DFT-r2SCAN predicts that Ag2Au4Ga3 (space group Cmce) has a density of electronic states at ε_F of 0.32 per eV per atom. DFT-r2SCAN predicts that Y2FeIrSi2 (space group P-4m2) has a density of electronic states at ε_F of 0.43 per eV per atom.